DFT results

melt-quenched amorphous 57.1HfO2-20Y2O3-19.3Ta2O5-3.6La2O3 (mol%) was studied in r²SCAN+rVV10 (remark: a learned potential made the glass), where its electronic dielectric constant equals 4.31 and its static dielectric constant equals 20.9.
melt-quenched amorphous 20.1Ta2O5-39GeO2-31.2SiO2-9.7Nb2O5 (mol%) was studied in r²SCAN+rVV10 (remark: a learned potential made the glass; the cells have voids), where its electronic dielectric constant equals 3.21 and its static dielectric constant equals 9.88.
Within r²SCAN+rVV10, melt-quenched amorphous 41.4HfO2-14.9La2O3-29.9SiO2-13.8TiO2 (mol%) (remark: a learned potential made the glass) is found to have an electronic dielectric constant of 3.79 and a static dielectric constant of 17.4.
Within r²SCAN+rVV10, melt-quenched amorphous 50SiO2-33BaO-17TiO2 (mol%) (remark: a learned potential made the glass) is found to have an electronic dielectric constant of 2.98 and a static dielectric constant of 11.1.